Calculated properties

O6RuSbZn (P42nm), 99Ru Mössbauer spectrum by r2SCAN → isomer shift against Ru metal (Ru) 0.02 mm/s, quadrupole coupling (Ru) 0.19 mm/s, field gradient Vzz (Ru) 2.40 ×10²¹ V/m², field gradient's asymmetry (Ru) 0.35
AgRuZn (P4/nmm), 99Ru Mössbauer spectrum by r2SCAN → isomer shift against Ru metal (Ru) -0.13 mm/s, quadrupole coupling (Ru) -0.07 mm/s, field gradient Vzz (Ru) -0.93 ×10²¹ V/m², field gradient's asymmetry (Ru) 0.00
CoMnRuV (F-43m), 99Ru Mössbauer spectrum by r2SCAN → isomer shift against Ru metal (Ru) 0.09 mm/s, quadrupole coupling (Ru) 0.00 mm/s
Hf2MnRu (P4/mmm), 99Ru Mössbauer spectrum by r2SCAN → isomer shift against Ru metal (Ru) 0.06 mm/s, quadrupole coupling (Ru) -0.25 mm/s, field gradient Vzz (Ru) -3.19 ×10²¹ V/m², field gradient's asymmetry (Ru) 0.00
NbRhRuSc (F-43m), 99Ru Mössbauer spectrum by r2SCAN → isomer shift against Ru metal (Ru) 0.03 mm/s, quadrupole coupling (Ru) 0.00 mm/s
RuAsSe (P21/c), 99Ru Mössbauer spectrum by r2SCAN → isomer shift against Ru metal (Ru) -0.43 mm/s, quadrupole coupling (Ru) -0.62 mm/s, field gradient Vzz (Ru) -7.98 ×10²¹ V/m², field gradient's asymmetry (Ru) 0.15
O9P3Ru (C2/c), 99Ru Mössbauer spectrum by r2SCAN → isomer shift against Ru metal (Ru) -0.69 mm/s, quadrupole coupling (Ru) -1.61 mm/s, field gradient Vzz (Ru) -20.8 ×10²¹ V/m², field gradient's asymmetry (Ru) 0.11
La3RuRh (P21/c), 99Ru Mössbauer spectrum by r2SCAN → isomer shift against Ru metal (Ru) 0.07 mm/s, quadrupole coupling (Ru) -0.76 mm/s, field gradient Vzz (Ru) -9.83 ×10²¹ V/m², field gradient's asymmetry (Ru) 0.54